PtTaBr<sub>6</sub> (space group No. 12); r²SCAN+rVV10; mean first-shell distance at the Br site 2.513 angstrom